First-principles data

Calculations on monoclinic PaTiO4 (space group #13) with r2SCAN shifted to the HSE06 gap yield a RI (long-wavelength limit) of 3.02, an electronic dielectric constant of 9.12, an optical birefringence (λ → ∞) of 0.806, a Δn at 589 nm of 1.264 and a photon energy at which the direct absorption coefficient reaches 1 μm⁻¹ of 1.50 eV. With r2SCAN shifted to the HSE06 gap, we obtain for monoclinic CsH2PO3Se (space group #8) a RI (long-wavelength limit) of 1.72, an electronic dielectric constant of 2.96, a real refractive index (589 nm) of 1.75, an optical birefringence (λ → ∞) of 0.141, a Δn at 589 nm of 0.153 and a νd of 37. Calculations on triclinic Ag5Br2F5 (space group #2) with r2SCAN shifted to the HSE06 gap yield a RI (long-wavelength limit) of 4.37, an electronic dielectric constant of 19.1, an optical birefringence (λ → ∞) of 2.747, a Δn at 589 nm of 0.974 and a photon energy at which the direct absorption coefficient reaches 1 μm⁻¹ of 0.56 eV. With r2SCAN shifted to the HSE06 gap, we obtain for WMoO6 (space group R3m) a RI (long-wavelength limit) of 2.28, an electronic dielectric constant of 5.18, a real refractive index (589 nm) of 2.38, an optical birefringence (λ → ∞) of 0.241, a Δn at 589 nm of 0.276 and a νd of 16. Calculations on triclinic AmB2O4Cl (space group #2) with r2SCAN shifted to the HSE06 gap yield a RI (long-wavelength limit) of 1.78, an electronic dielectric constant of 3.18, a real refractive index (589 nm) of 1.81, an optical birefringence (λ → ∞) of 0.040, a Δn at 589 nm of 0.044 and a νd of 36. With r2SCAN+U shifted to the HSE06 gap, we obtain for trigonal TmCrTeO6 (space group #163) a RI (long-wavelength limit) of 1.94, an electronic dielectric constant of 3.77, a real refractive index (589 nm) of 1.97, an optical birefringence (λ → ∞) of 0.091, a Δn at 589 nm of 0.100 and a νd of 41. Calculations on Ba2Zn(BO3)2 (space group R-3m) with r2SCAN shifted to the HSE06 gap yield a RI (long-wavelength limit) of 1.82, an electronic dielectric constant of 3.30, a real refractive index (589 nm) of 1.84, an optical birefringence (λ → ∞) of 0.085, a Δn at 589 nm of 0.089 and a νd of 58. With r2SCAN+U+rVV10 shifted to the HSE06 gap, we obtain for trigonal (NH4)2CrF5·6H2O (space group #165) a RI (long-wavelength limit) of 1.45, an electronic dielectric constant of 2.11, a real refractive index (589 nm) of 1.46, an optical birefringence (λ → ∞) of 0.021, a Δn at 589 nm of 0.022 and a νd of 79. Experiment gives CaH4P2O8 (P-1) a refractive index of 1.572 (triclinic, single crystal, at 610 nm, middle principal value). With r2SCAN shifted to the HSE06 gap, we obtain for triclinic CaH4P2O8 (space group #2) a RI (long-wavelength limit) of 1.58, an electronic dielectric constant of 2.49, a real refractive index (589 nm) of 1.59, an optical birefringence (λ → ∞) of 0.056, a Δn at 589 nm of 0.057 and a νd of 86. With r2SCAN shifted to the HSE06 gap, we obtain for rhombohedral Ba4Pd3ThO12 (space group #166) a RI (long-wavelength limit) of 2.30, an electronic dielectric constant of 5.30, a real refractive index (589 nm) of 2.41, an optical birefringence (λ → ∞) of 0.138, a Δn at 589 nm of 0.164 and a νd of 15. With r2SCAN+rVV10 shifted to the HSE06 gap, we obtain for triclinic C9H7NaO7 (space group #2) a RI (long-wavelength limit) of 1.72, an electronic dielectric constant of 2.97, a real refractive index (589 nm) of 1.77, an optical birefringence (λ → ∞) of 0.324, a Δn at 589 nm of 0.370 and a νd of 23. Calculations on orthorhombic Sr2CdSbP (space group #36) with r2SCAN+rVV10 shifted to the HSE06 gap yield a RI (long-wavelength limit) of 3.05, an electronic dielectric constant of 9.31, a real refractive index (589 nm) of 3.59, an optical birefringence (λ → ∞) of 0.088, a Δn at 589 nm of 0.118 and a photon energy at which the direct absorption coefficient reaches 1 μm⁻¹ of 1.37 eV. Calculations on tetragonal ordered CsBr0.2Cl0.8 (space group #87) with r2SCAN+rVV10 shifted to the HSE06 gap yield a RI (long-wavelength limit) of 1.59, an electronic dielectric constant of 2.52, a real refractive index (589 nm) of 1.61, an optical birefringence (λ → ∞) of 0.000, a Δn at 589 nm of 0.000 and a νd of 45. With r2SCAN+U shifted to the HSE06 gap, we obtain for CoPtSbO6 (space group P42nm) a RI (long-wavelength limit) of 2.51, an electronic dielectric constant of 6.28, a real refractive index (589 nm) of 2.91, an optical birefringence (λ → ∞) of 0.184, a Δn at 589 nm of 0.139 and a photon energy at which the direct absorption coefficient reaches 1 μm⁻¹ of 2.23 eV. With r2SCAN shifted to the HSE06 gap, we obtain for rhombohedral Cs2Pa3NpO12 (space group #166) a RI (long-wavelength limit) of 1.94, an electronic dielectric constant of 3.75, a real refractive index (589 nm) of 2.00, an optical birefringence (λ → ∞) of 0.005, a Δn at 589 nm of 0.005 and a photon energy at which the direct absorption coefficient reaches 1 μm⁻¹ of 3.65 eV. With r2SCAN shifted to the HSE06 gap, we obtain for tetragonal Ba2SmCu3O6 (space group #123) a RI (long-wavelength limit) of 2.19, an electronic dielectric constant of 4.82, a real refractive index (589 nm) of 2.32, an optical birefringence (λ → ∞) of 0.313, a Δn at 589 nm of 0.424 and a photon energy at which the direct absorption coefficient reaches 1 μm⁻¹ of 2.88 eV.